DFT results

Within r2SCAN, with independent particles, Th2GaPd4O3 (I4/mmm) is found to have an Im(ñ) of the film at 193 nm of 1.19 and an index of refraction of the film at 193 nm of 2.00.

Ca7Ge3P2 (Cmmm) was studied in r2SCAN, with independent particles, where its Im(ñ) of the film at 193 nm equals 1.39 and its index of refraction of the film at 193 nm equals 1.02.